Computed values

With r²SCAN + spin-orbit coupling, we obtain for conduction-band electrons in BaZrO3 (R-3c, #167) a thermopower S with 1e+18 carriers/cm³ at 300 K of -523 μV/K, a thermopower S with 1e+19 carriers/cm³ at 300 K of -328 μV/K, a thermopower S with 1e+20 carriers/cm³ at 300 K of -157 μV/K and a thermopower S with 1e+21 carriers/cm³ at 300 K of -51 μV/K.
With HSE06 + spin-orbit coupling, we obtain for hole transport in GaNb3O9 (Pmc21, #26) a thermopower S with 1e+18 carriers/cm³ at 300 K of 686 μV/K, a thermopower S with 1e+19 carriers/cm³ at 300 K of 488 μV/K, a thermopower S with 1e+20 carriers/cm³ at 300 K of 291 μV/K and a thermopower S with 1e+21 carriers/cm³ at 300 K of 109 μV/K.
With r²SCAN + spin-orbit coupling, we obtain for hole transport in Ga2TiO5 (C2/c, #15) a thermopower S with 1e+18 carriers/cm³ at 300 K of 708 μV/K, a thermopower S with 1e+19 carriers/cm³ at 300 K of 510 μV/K, a thermopower S with 1e+20 carriers/cm³ at 300 K of 316 μV/K and a thermopower S with 1e+21 carriers/cm³ at 300 K of 142 μV/K.
Calculations on hole transport in GeO2 (C2, #5) with HSE06 + spin-orbit coupling (remark: The holes are so heavy that they may hop rather than move in bands, which the calculation assumes) yield a thermopower S with 1e+18 carriers/cm³ at 300 K of 724 μV/K, a thermopower S with 1e+19 carriers/cm³ at 300 K of 525 μV/K, a thermopower S with 1e+20 carriers/cm³ at 300 K of 330 μV/K and a thermopower S with 1e+21 carriers/cm³ at 300 K of 156 μV/K.
With HSE06 + spin-orbit coupling, we obtain for electrons in AgAuGa2Te4 (I-4) a thermopower S with 1e+18 carriers/cm³ at 300 K of -153 μV/K and a thermopower S with 1e+19 carriers/cm³ at 300 K of -49 μV/K.
With r²SCAN + spin-orbit coupling, we obtain for electrons in CaSn2Se3 (Immm) (remark: The undoped crystal's own electrons and holes change the coefficient by 10 μV/K or more up to 10¹⁸ per cm³ at 600 K and up to 10¹⁹ at 900 K, and the second set's often at heavier doping and lower temperature too. Those values hang on the gap, and on giving electrons and holes the same relaxation time. r2SCAN usually makes a gap too narrow. HSE06 gives these bands a gap of 0.72 eV) a thermopower S with 1e+18 carriers/cm³ at 300 K of -415 μV/K, a thermopower S with 1e+19 carriers/cm³ at 300 K of -230 μV/K, a thermopower S with 1e+20 carriers/cm³ at 300 K of -107 μV/K and a thermopower S with 1e+21 carriers/cm³ at 300 K of -31 μV/K.
With r²SCAN + spin-orbit coupling, we obtain for holes in Ag2SiP2 (I-42d) (remark: The undoped crystal's own electrons and holes change the coefficient by 10 μV/K or more up to 10¹⁸ per cm³ at 600 K and up to 10¹⁹ at 900 K, and the second set's often at heavier doping and lower temperature too. Those values, of which some even have their sign reversed, hang on the gap, and on giving electrons and holes the same relaxation time. r2SCAN usually makes a gap too narrow. HSE06 gives these bands a gap of 0.62 eV) a thermopower S with 1e+18 carriers/cm³ at 300 K of 331 μV/K, a thermopower S with 1e+19 carriers/cm³ at 300 K of 151 μV/K and a thermopower S with 1e+20 carriers/cm³ at 300 K of 46 μV/K.
Calculations on holes in Li2Sb (P-62c) with HSE06 + spin-orbit coupling yield a thermopower S with 1e+18 carriers/cm³ at 300 K of 8 μV/K, a thermopower S with 1e+19 carriers/cm³ at 300 K of 7 μV/K, a thermopower S with 1e+20 carriers/cm³ at 300 K of 4 μV/K and a thermopower S with 1e+21 carriers/cm³ at 300 K of 8 μV/K.
With r²SCAN + spin-orbit coupling, we obtain for hole transport in Li2ZnGeS4 (Pc, #7) a thermopower S with 1e+18 carriers/cm³ at 300 K of 555 μV/K, a thermopower S with 1e+19 carriers/cm³ at 300 K of 360 μV/K, a thermopower S with 1e+20 carriers/cm³ at 300 K of 192 μV/K and a thermopower S with 1e+21 carriers/cm³ at 300 K of 85 μV/K.
With r²SCAN + spin-orbit coupling, we obtain for hole transport in Ag2Sc2ZrS6 (P-31m, #162) (remark: The undoped crystal's own electrons and holes change the coefficient by 10 μV/K or more up to 10¹⁸ per cm³ at 900 K, and the second set's often at heavier doping and lower temperature too. Those values hang on the gap, and on giving electrons and holes the same relaxation time. r2SCAN usually makes a gap too narrow. HSE06 gives these bands a gap of 1.69 eV) a thermopower S with 1e+18 carriers/cm³ at 300 K of 630 μV/K, a thermopower S with 1e+19 carriers/cm³ at 300 K of 432 μV/K, a thermopower S with 1e+20 carriers/cm³ at 300 K of 235 μV/K and a thermopower S with 1e+21 carriers/cm³ at 300 K of 60 μV/K.
Calculations on hole transport in Mg3PN (P4/mbm, #127) with HSE06 + spin-orbit coupling yield a thermopower S with 1e+18 carriers/cm³ at 300 K of 477 μV/K, a thermopower S with 1e+19 carriers/cm³ at 300 K of 285 μV/K, a thermopower S with 1e+20 carriers/cm³ at 300 K of 119 μV/K and a thermopower S with 1e+21 carriers/cm³ at 300 K of 37 μV/K.
Calculations on conduction-band electrons in Y2CrN4 (P21/m, #11) with HSE06 + spin-orbit coupling yield a thermopower S with 1e+18 carriers/cm³ at 300 K of -590 μV/K, a thermopower S with 1e+19 carriers/cm³ at 300 K of -392 μV/K, a thermopower S with 1e+20 carriers/cm³ at 300 K of -197 μV/K and a thermopower S with 1e+21 carriers/cm³ at 300 K of -49 μV/K.
Calculations on conduction-band electrons in LaAgTiO4 (P4/nmm, #129) with HSE06 + spin-orbit coupling yield a thermopower S with 1e+18 carriers/cm³ at 300 K of -469 μV/K, a thermopower S with 1e+19 carriers/cm³ at 300 K of -275 μV/K and a thermopower S with 1e+20 carriers/cm³ at 300 K of -105 μV/K.
With r²SCAN + spin-orbit coupling, we obtain for conduction-band electrons in HfZr2Pd4Sb4 (I-42m, #121) (remark: The undoped crystal's own electrons and holes change the coefficient by 10 μV/K or more up to 10¹⁸ per cm³ at 600 K and up to 10¹⁹ at 900 K, and the second set's often at heavier doping and lower temperature too. Those values hang on the gap, and on giving electrons and holes the same relaxation time. HSE06 gives these bands a gap of 0.77 eV) a thermopower S with 1e+18 carriers/cm³ at 300 K of -390 μV/K, a thermopower S with 1e+19 carriers/cm³ at 300 K of -216 μV/K, a thermopower S with 1e+20 carriers/cm³ at 300 K of -138 μV/K and a thermopower S with 1e+21 carriers/cm³ at 300 K of -56 μV/K.
With r²SCAN + spin-orbit coupling, we obtain for hole transport in paracostibite CoSbS (remark: The undoped crystal's own electrons and holes change the coefficient by 10 μV/K or more up to 10¹⁹ per cm³ at 600 K and up to 10²⁰ at 900 K, and the second set's often at heavier doping and lower temperature too. Those values, of which some even have their sign reversed, hang on the gap, and on giving electrons and holes the same relaxation time. r2SCAN usually makes a gap too narrow. HSE06 gives these bands a gap of 1.32 eV) a thermopower S with 1e+18 carriers/cm³ at 300 K of 651 μV/K, a thermopower S with 1e+19 carriers/cm³ at 300 K of 453 μV/K, a thermopower S with 1e+20 carriers/cm³ at 300 K of 259 μV/K and a thermopower S with 1e+21 carriers/cm³ at 300 K of 98 μV/K.
With HSE06 + spin-orbit coupling, we obtain for conduction-band electrons in C4H14CdCl4N2 (P21/c, #14) a thermopower S with 1e+18 carriers/cm³ at 300 K of -480 μV/K, a thermopower S with 1e+19 carriers/cm³ at 300 K of -285 μV/K, a thermopower S with 1e+20 carriers/cm³ at 300 K of -118 μV/K and a thermopower S with 1e+21 carriers/cm³ at 300 K of -19 μV/K.